Compound; Symmetry; System; Method; Remark; Specific surface energy [J m-2]
VZnBiCaO₆; P2₁/m, No. 11; (012) facet; r²SCAN; -; 0.70
Bi₃AgZr₅; P6₃/mcm, No. 193; (10-10) facet; r²SCAN; -; 1.06
CsInBiH; P3m1; (11-20) surface, 9.5 Å film; PBEsol; -; 0.35
MnYSe₃; Pnma, No. 62; (001) facet, top layer Se, then Y; r²SCAN; -; 0.33
CoFe; Fd-3m, No. 227; (100) facet, top layer CoFe, then CoFe; r²SCAN; -; 2.75
InAgI₄; I-4, No. 82; (123) facet; r2SCAN+rVV10; -; 0.20
ZnMgSe₄; P2₁/c, No. 14; (102) facet; r2SCAN+rVV10; -; 0.58
Sc2AsSe; R-3m; (0001) surface, ending in half a plane of Se over Sc; r²SCAN; -; 1.16
Al₆NiCo₅; P2/m, No. 10; (100) facet, 12.0 Å film; PET-OMAD-S (machine-learned potential); -; 2.17
NiCo₂B; I-4, No. 82; (100) facet, 8.4 Å film; PBEsol; -; 3.04
Pt₃MgB₂; P6₂22, No. 180; (20-21) facet; r²SCAN; perhaps lowered by a distortion; 1.41
ZnFe₄V₂Si; P4/mmm, No. 123; (111) facet; r²SCAN; -; 2.51